First-principles data

Formula	Space group	System	Functional	Tensile surface stress averaged over directions [N/m]
trigonal trimagnesium dibismuthide(0001)	-	a half-occupied layer of Mg termination above Bi	r²SCAN+rVV10	-0.9
SrAg2Ge2(101)	I4/mmm	a half-occupied layer of Sr termination above Ag	r2SCAN	0.4
Na2LiGaAs2(010)	Cmce	Na termination above As	r2SCAN	0.5
SrOsO3	Pnma	(100) surface, ending in 2 O over Sr	r2SCAN	2.5
Sr3SiO5	P4/ncc	(100) surface, ending in Sr over O	r2SCAN	0.2